Calculated properties

Q: What does r2SCAN give for BaAl4 in I4/mmm, #139?
A: The plasma energy (a) is 4.5 eV and the plasma energy (c) is 2.2 eV.

Task: estimate the r2SCAN result for Ca3PdGa3 in C2/m.
Answer: states at the Fermi level 0.54 per eV per atom